Calculated properties

PBEsol run on IrAlS [Pmn21] finished: volume of the conventional unit cell = 95.53 Å³, number of formula units Z = 2, volume per atom = 15.92 Å³
r2SCAN run on Co6Fe5Ti [#65] finished: volume of the conventional unit cell = 281.8 Å³, number of formula units Z = 2, volume per atom = 11.74 Å³
r2SCAN run on Th5N4H8 [C2/c] finished: volume of the conventional unit cell = 910.5 Å³, number of formula units Z = 4, volume per atom = 13.39 Å³
PBE run on Li2HOCl [#62] finished: volume of the conventional unit cell (Z = 4) = 301.9 Å³